Within r2SCAN+rVV10 with HSE06 band edges, I4/mmm CaO2(001)/F-43m ZnS(100) is found to have a valence band offset ΔE_v (positive if lower in ZnS) of -1.37 eV. MgPd2Al2 [P4/mbm] was studied in r²SCAN, where its imaginary part of the dielectric constant due to interband transitions at 0.5 eV equals 26, its imaginary part of the dielectric constant due to interband transitions at 0.75 eV equals 30, its imaginary part of the dielectric constant due to interband transitions at 1 eV equals 40, its imaginary part of the dielectric constant due to interband transitions at 1.25 eV equals 38, its imaginary part of the dielectric constant due to interband transitions at 1.5 eV equals 24 and its imaginary part of the dielectric constant due to interband transitions at 2 eV equals 16. the barium copper selenide BaCu2Se2 [Pnma] was studied in r²SCAN, where its mean energy of the longitudinal polar phonons equals 19 meV. Within BLYP, intermetallic Ir2ZnAl [I4/mmm] is found to have a volume per atom of 14 Å3/atom. An interstitial hydrogen atom in BeSiP2 [Pna2_1] was studied in r2SCAN, against HSE06's band edges, where its donor level below the CBM equals 0.82 eV, its energy of the defect's acceptor level (E_VBM = 0) equals 1.07 eV, its deepest defect energy level (above the VBM or below the CBM, whichever is closer) equals 0.82 eV and its ΔE_form(H_i, q = +1) at the VBM equals 1.07 eV. Mg2Rb3Br2Cl5 [I4/mmm] was studied in r2SCAN+rVV10, where its DOS effective mass m_d* of the conduction band equals 0.41 mₑ, its effective density of states in the conduction band at 300 K equals 6.7e+18 per cm³, its energy separation to the next conduction band equals 0.66 eV, its m_h equals 3.2 mₑ, its density-of-states mass m_d* for holes equals 4.5 mₑ and its effective density of states in the valence band at 300 K equals 2.4e+20 per cm³. AlB2-type TaB2 was studied in MACE-MPA-0 (a learned potential that was trained on PBE), at its own relaxed structure and not DFT's, where its ΔE_f equals -0.7 eV/atom. In the lab, it shows a formation enthalpy of -209.3 kJ/mol, or -0.7231 eV/atom (hexagonal). Within r2SCAN+rVV10, amorphous Hf89Ta11 oxide (remark: a learned potential made the glass) is found to have a Cahill–Pohl κ_min at 300 K of 0.90 W m-1 K-1, a high-temperature k_min from the Cahill model of 0.99 W m-1 K-1, a longitudinal acoustic (LA) sound velocity v_LA of 4.68 km/s and a S-wave velocity of 2.40 km/s.